Crystal  Symmetry  System  Theory  Median free path (heat carriers) [nm]  Median speed (heat carriers) [km/s]  Median lifetime (heat carriers) [ps]
calcite lutetium borate  -  temperature: 300 K  r²SCAN  53  2.7  17
trigonal Ba2 Cr7 Ga2 O22 Sn2 Zn2  #164  temperature: 600 K  r2SCAN+U  17  3.0  5.9
Ca12Be17O29  F-43m  at 600 K  r²SCAN  20  4.7  4.3
full-Heusler Fe2NbAl  Fm-3m  at 600 K  r²SCAN  27  3.6  9.1
monoclinic Ba3 P14  #14  temperature: 600 K  r²SCAN  7.2  1.7  4.2
tetragonal nickel antimonate (NiSb2O6)  #136  temperature: 600 K  r2SCAN+U  41  3.8  9.7
trigonal As2 Be2 Ca1  #164  temperature: 300 K  r²SCAN  52  3.0  18
RbSn4S8  C2/m  at 600 K  r2SCAN+rVV10  7.1  2.4  2.6
trigonal Fe1 O6 Pd1 Sb1  #163  temperature: 300 K  r2SCAN+U  54  3.4  12
monoclinic K2 Mo1 O9 P2  #15  temperature: 300 K  r²SCAN  9.2  1.9  3.4
Mg3Ni5O8  R-3m  at 600 K  r2SCAN+U  33  4.3  8.2
orthorhombic Li1 Mg2 N4 Re1  #31  temperature: 300 K  r²SCAN  68  3.1  22
alpha-NbPt3  -  temperature: 300 K  r²SCAN  16  2.0  7.9
trigonal Bi1 Cr1 O6 Te1  #163  temperature: 600 K  r2SCAN+U  8.3  2.4  4.4
monoclinic O9 Sb3 Y1  #11  temperature: 600 K  r²SCAN  29  3.3  7.2